Calculated properties

At the HSE level, Zr6CSb (R-3) shows a volume per atom of 20.9 A^3/atom.

According to r²SCAN, Sr2CaCu9 (R-3m) has a Drude plasma frequency of 4.10 eV, an rms Fermi velocity ⟨v_F²⟩^(1/2) of 4.76 ×10⁵ m/s, a product of resistivity and mean free path of 16.2 ×10⁻¹⁶ Ω m², an ωp,min of 3.90 eV, a plasma frequency along the direction where it is highest of 4.47 eV and a figure of merit ρλ along the optimal transport axis of 14.3 ×10⁻¹⁶ Ω m².

At the r2SCAN+rVV10 level, Na2AgSb (Cmcm) (evaluated at temperature T = 300 K) shows a size of cubic forces relative to harmonic forces in per cent for classical thermal motion of 26, a % of heat-carrying phonon scattering from 4ph processes of 13 and a Wigner coherence term as a percentage of total κL of 8.

At the r²SCAN level, hole self-trapping in Ba2InGaO5 (Imma) shows a polaron binding energy of 0.01 eV, a level position above the VBM of 0.75 eV and a lattice distortion energy of 0.74 eV.

At the r2SCAN+rVV10 level, tetragonal manganese aluminum (001)/cubic cadmium sulfide (100) shows a minimum distance across the interface d_min of 2.27 Å and an interfacial dipole of -0.91 eV.

At the BEEF-vdW level, FeOCl (Pmmn) shows an elastic stiffness coefficient c33 of 27.7 GPa, an elastic stiffness coefficient c44 of 8.9 GPa and an elastic stiffness coefficient c66 of 45.3 GPa.

According to HSE, PtTiO4 (Cmmm) has a computed bandgap of 1.33 eV.

At the r2SCAN+rVV10 level, La2O3-Nb2O5 glass (molar ratio 63:37) (remark: a learned potential made the glass) shows an average La Born effective charge Z* of 4.27 e, an average Nb Born effective charge Z* of 5.44 e and an average O Born effective charge Z* of -2.51 e.

According to r2SCAN+rVV10, rhombohedral LiPb(10-11)/h-YInO3(10-10) (remark: this method failed a lab check: work of separation) has a work of separation of 1.71 J m-2.

At the r²SCAN level, Ba2RuRhSn2 (P-4m2) shows a lowest ω_opt(Γ) (< 0 if imaginary) of 65.58 cm⁻¹.

According to PET-MAD-S 1.6 (machine-learned potential), Zr2InAl (P4/mmm) (+1% isotropic strain within the (100) plane) has a lowest ω_opt(Γ) (< 0 if imaginary) of 95.77 cm⁻¹.

According to HSE, Ba2Tb2Mn4O11 (Ibam) (remark: 4f levels left out) has a computed Eg^dir of 3.11 eV.

At the r²SCAN level, Sr6ScGa(BO3)6 (R-3) shows a static k value of 10.3.

According to r²SCAN, CrB-type ZrAl (Cmcm) has a L* value of 74, an a* coordinate in CIELAB color space of 2, a CIELAB yellow-blue coordinate b* of 2 and a C* value in CIELAB color space of 3.

According to r2SCAN, under hydrostatic pressure, Cs2KOsO6 (Fmm2) has a bulk modulus under hydrostatic pressure of 38 GPa.

At the r²SCAN level, Sr2Au5Ga2 (P4/mmm) shows a Bader volume averaged over Sr sites of 17.7 Å3, a Bader volume averaged over Au sites of 25.4 Å3 and a Bader volume averaged over Ga sites of 16.7 Å3.

According to optB88-vdW, a sheet of NbWSSe3 (Pmn21) (3 layers) (remark: doubtful) has a vacuum work function of 5.79 eV.

At the r2SCAN+rVV10 level, PtV2S6 (C2/m) shows a V-site Vzz of 4.31 ×10²¹ V/m², a (Vxx − Vyy)/Vzz at the V site of 0.60, a magnitude of e²qQ/h at the V site of 5.42 MHz and a highest V NQR frequency of 1.12 MHz.

According to r2SCAN and r2SCAN+rVV10, CdAlSbTe (R3m) (remark: signs depend on the cell's orientation) has an electronic contribution to the Pockels coefficient r33 of -4.09 pm/V, an electronic contribution to the Pockels coefficient r22 of 2.66 pm/V, an electronic contribution to the Pockels coefficient r51 of 1.99 pm/V and an electronic contribution to the Pockels coefficient r13 of 2.07 pm/V.

At the r2SCAN+U level, Sr3YFeO6 (R-3c) (evaluated at temperature T = 300 K) shows a median mean free path of heat-carrying phonons of 24 nm, a v_median of heat-carrying phonons of 3.2 km s⁻¹ and a median lifetime of heat-carrying phonons of 6.6 ps.

At the DD-RSH-CAM level, substitutional Si on the Al site in spinel ZnAl2S4 shows an E(1+/0) - E_VBM of 2.89 eV, an E_CBM - E(1+/0) of 0.96 eV, an E(0/1−) - E_VBM of 3.16 eV and an E_CBM - E(0/1−) of 0.70 eV.

At the r2SCAN shifted to the HSE06 gap level, RaYb2F8 (C2/m) shows a n(589 nm) at 40° from c of 1.50, a n (λ = 589 nm, E at 31° to a) of 1.51 and a b-axis refractive index at 589 nm of 1.51.

At the r²SCAN level, Sc2TiZnC (P4/mmm) shows an interband contribution to ε2 at 3 eV of 14 and an interband contribution to ε2 at 5 eV of 10.

At the r2SCAN+rVV10 level, CsCuZn2Cl6 (C2/c) shows an enthalpy of formation of -1.43 eV/atom.